Task: estimate the HSE06 with spin-orbit coupling where it matters, at 300 K result for DyWB4 (Pbam) (remark: without spin-orbit coupling).
Answer: density of states effective mass of holes calculated with the HSE06 hybrid functional 1.12 m_0